DFT results

Mg$_2$Pd$_9$Ta (P4/mmm) by r²SCAN+SOC → density of states within about 0.4 eV of the Fermi energy 0.657 states/eV per atom
BaMg$_{11}$Zn (P$\bar{1}$), neutral Zn-on-Mg antisite defect (next to 8 Mg and 2 Zn), 26-atom cell by DFT-PBEsol → density of states within about 0.4 eV of the Fermi energy 0.461 states/eV per atom